Computed values

Compound & Symmetry & System & Theory & Unpaired electron number in the q = +2 state & Unpaired electron number in the q = 0 state & Unpaired electron number in the q = -3 state & Unpaired electron number in the q = -4 state \\
\hline
Te$_{2}$O$_{3}$F$_{2}$ & P$\bar{1}$, #2 & Te-site vacancy, site 2i at 0.12 0.4 0.22 & r2SCAN+rVV10 with HSE06 band edges & 0.00 & 2 & 1 & 0.00 \\